Calculated properties

1. Sr$_6$S$_5$Se in C2/m: PET-OMat-S (machine-learned potential) volume of the unit cell (24 atoms) 682.2 Å³, volume per atom 28.43 Å³
2. ZnCuRuLa$_2$ in P2$_1$/m: r2SCAN meta-GGA cell volume V 227.1 Å³, number of atoms in the cell 10
3. silicon ditelluride (SiTe$_2$) in C2/c: PBEsol+D3 unit cell volume 381.5 Å³, number of formula units Z 4
4. SrCdBi2 in I4/mmm: r2SCAN+rVV10 conventional cell volume (Z = 4) 495.2 Å³
5. SiTeS in Ima2: HSE06+D3 conventional cell volume (12 atoms) 338.0 Å³, volume per atom 28.17 Å³
6. Ga$_5$N$_3$PAs in Imm2: PET-MAD-S 1.6 (machine-learned potential) cell volume V (Z = 2) 296.8 Å³, volume per atom 14.84 Å³
7. Li$_2$KF$_3$ in I4/mmm: r2SCAN+rVV10 conventional cell volume (Z = 2) 133.9 Å³, volume per atom 11.16 Å³
8. Y3Fe2Ru4 in P-1: r2SCAN meta-GGA unit-cell volume 313.0 Å³, number of formula units Z 2, volume per atom 17.39 Å³